Calculated properties

Formula  Symmetry  Functional  Remark  Result
monoclinic Na3YLu2S6  C2/m  DFT (PBEsol)  -  conventional cell volume (24 atoms) 515.3 Å³
tetragonal YCr2GeSi  I4mm  rMS-RPBEl  not the ground state; doubtful  unit cell volume 165.9 Å³; number of atoms in the cell 10
tetragonal CuAl3P2Se2  P-4m2  PET-OMAD-S (machine-learned potential)  -  unit cell volume 166.7 Å³; number of atoms in the cell 8
β-PbO2  P42/mnm  r2SCAN meta-GGA  -  cell volume V (Z = 2) 84.96 Å³